In2CrSiO8 (Amm2) | DFT-r2SCAN | net moment per formula unit: 0.00 μB
MgZn2BeTe4 (P-42m, no. 111) | HSEsol | net moment per formula unit: 0.00 μB